Calculated properties

crystal, space group, theory, remark, ΔEf [eV per atom], measured
SnTiLi₄O₆, C2, r2SCAN, -, -2.44, -
ZrTe₃O₈, Ia3̄, LDA, -, -1.92, -
GaMnV, I4mm, WC, doubtful: it includes the strain energy of another functional's geometry, -0.24, -
Bi₄Ra₃O₁₂, Im3̄m, r2SCAN, -, -1.68, -
Al₆PdGe₂, P6̄2m, HSE06, doubtful: it includes the strain energy of another functional's geometry, -0.21, -
Pb₅Se₇, C2/m, HSE06, doubtful: it includes the strain energy of another functional's geometry, -0.29, -
TiZrCuSe₄, Imma, r2SCAN, -, -1.20, -
SnLiRbBr₅Cl, P1, r2SCAN, -, -1.43, -
Bi₂CaBa₂, Ibam, r2SCAN+rVV10, -, -1.13, -
Cd₂PbSTe₂, P3m1, r2SCAN, -, -0.53, -
AgKPo, P4/nmm, PBEsol+D3(BJ)-ATM+SOC, -, -0.39, -
Sc₆SbO₁₂, R3̄, r2SCAN, -, -3.30, -
Au5Zn, P4/mmm, r2SCAN, -, -0.08, -
AlCoVLi, F4̄3m, r2SCAN, -, -0.23, -
Ti3TaO, Pm-3m, PBEsol, -, -1.13, -
CoUAs₂, P4/nmm, r2SCAN, -, -0.71, -
SnZr₃, Pm3̄m, r2SCAN, -, -0.39, -
CaGeCl4, C2/m, rSCAN, doubtful: it includes the strain energy of another functional's geometry, -1.76, -
Ra2US6, P42/nmc, r2SCAN+rVV10, -, -1.73, -
Cu₂O₃, Fdd2, r2SCAN+D4, doubtful: it includes the strain energy of another functional's geometry, -0.58, -
ZnCuY, Cmcm, r2SCAN, -, -0.33, -
Cu₂WNbTa₂, Cmmm, r2SCAN, -, 0.10, -
TcZnBa₂O₆, Fm3̄m, r2SCAN, -, -2.30, -
alpha-Sr₃P₂O₈, -, r2SCAN+rVV10, -, -3.23, "formation enthalpy -985.4 kcal/mol, or -3.287 eV/atom (298 K)"